DFT results

BaSc2B2O7 in R32 by GGA-PBE -> unit cell volume (hexagonal axes) 646.6 Å³, number of atoms in the cell 36, volume per atom 17.96 Å³
AgInTe2 in I-42d by PET-OMat-S (machine-learned potential) -> unit cell volume (Z = 4) 561.3 Å³
ZrAlMoN3 in I4mm by MACE-MPA-0 (machine-learned potential) -> unit cell volume 126.9 Å³, number of atoms in the cell 12
Sc4Se3STe2 in Cm by rVV10 -> unit cell volume 512.7 Å³, number of formula units Z 2
TaW3Si8 in C2/m by GGA-PBEsol -> unit cell volume 327.6 Å³, number of atoms in the cell 24
W2SiGe in P2/m by OFR2 -> unit cell volume 59.43 Å³, number of formula units Z 1
RuMo2Si6 in P-3m1 by MACE-MPA-0 (machine-learned potential) -> unit cell volume 133.9 Å³, number of atoms in the cell 9
GeTaS3 in Pnma by r2SCAN+rVV10 -> unit cell volume 459.6 Å³, number of formula units Z 4
rock-salt PbTe in Fm-3m by HSE -> unit cell volume 277.6 Å³, number of formula units Z 4
V4O9 in Pbcn by r2SCAN+U -> unit cell volume (52 atoms) 697.3 Å³, volume per atom 13.41 Å³
Ge2STe in R-3m by GGA-PBEsol -> unit cell volume (hexagonal axes) 532.7 Å³, number of atoms in the cell 24, volume per atom 22.20 Å³
TiCo in P4/mmm by PET-OMat-S (machine-learned potential) -> unit cell volume 26.53 Å³, number of formula units Z 1
BiPt3O8 in P63mc by r²SCAN -> unit cell volume 324.7 Å³, number of atoms in the cell 24
YAl2N3 in Cmc21 by r²SCAN -> unit cell volume (24 atoms) 297.8 Å³
ZrAl2 in P6222 by r²SCAN -> unit cell volume 173.9 Å³, number of formula units Z 3
Li2Ni2C in P4/mmm by r²SCAN -> unit cell volume 54.90 Å³, number of atoms in the cell 5
Ti2Mo2GeSi in P4mm by r²SCAN -> unit cell volume (6 atoms) 90.58 Å³, volume per atom 15.10 Å³
Ba6Hf5TaO17N in Pmmm by r²SCAN -> unit cell volume (Z = 1) 433.2 Å³
Zn3As2 in P42/nmc by PET-OMATPES (a learned potential that was trained on r2SCAN), at its own relaxed structure and not DFT's -> unit cell volume (Z = 8) 814.4 Å³
TaV2Ga2 in P4/mbm by r²SCAN -> unit cell volume (10 atoms) 148.6 Å³, volume per atom 14.86 Å³
pucherite (BiVO4) by GGA-PBE -> unit cell volume 330.7 Å³, number of atoms in the cell 24
Mn2GeO4 in I-42m by r2SCAN+U -> unit cell volume 202.9 Å³, number of formula units Z 2
Ca4Ti4O11 in P1 by r2SCAN+U -> unit cell volume (Z = 1) 226.3 Å³, volume per atom 11.91 Å³
RbAlS2 in C2/c by r²SCAN -> unit cell volume 457.4 Å³, number of atoms in the cell 16, volume per atom 28.59 Å³
HfCoNiSi2 in I-4m2 by PET-OMat-S (machine-learned potential) -> unit cell volume (Z = 2) 134.4 Å³
CsKMg2SbAs in Imm2 by mBEEF -> unit cell volume 789.2 Å³, number of formula units Z 4, volume per atom 32.89 Å³
Na2SrNiF6 in P21/c by r²SCAN -> unit cell volume 271.2 Å³, number of atoms in the cell 20
PbPtO2 in Imma by r2SCAN+rVV10 -> unit cell volume 242.1 Å³, number of formula units Z 4
Ca2V3O8 in C2/m by HSE -> unit cell volume 311.5 Å³, number of formula units Z 2
RbNbO3 in R3m by PET-OMAD-S (machine-learned potential) -> unit cell volume (hexagonal axes, 15 atoms) 201.5 Å³
InGaSeTe in Fmmm by GGA-PBE -> unit cell volume 932.9 Å³, number of atoms in the cell 32
V3Cr4Si in Pmmm by GGA-PBEsol -> unit cell volume 94.33 Å³, number of atoms in the cell 8, volume per atom 11.79 Å³